Simulation summary

Q: What does r²SCAN give for Cu2O(SO4) (Pnnm)?
A: The distance to the convex hull is 60 meV per atom, the cohesive energy per atom is 4.17 eV/atom and the D_calc is 3.86 g/cm³.
As measured, Cu2O(SO4) (dolerophanite, C2/m) has a density of 4.171 g/cm³ (298 K, X-ray diffraction).

Task: estimate the r²SCAN result for Zr₃O₃N₂ (Cmcm, no. 63).
Answer: distance to the convex hull 7 meV per atom, cohesive energy per atom 7.30 eV/atom and D_calc 5.06 g/cm³

Q: What does r2SCAN+rVV10 give for PrSrCsBr₆ (P3̄1c, no. 163) (remark: 4f levels left out)?
A: The distance to the convex hull is 74 meV per atom and the D_calc is 3.63 g/cm³.

Task: estimate the r²SCAN result for Pu₂MgNa₃S₆ (C2/m, no. 12).
Answer: distance to the convex hull 3 meV per atom, cohesive energy per atom 4.20 eV/atom and D_calc 4.80 g/cm³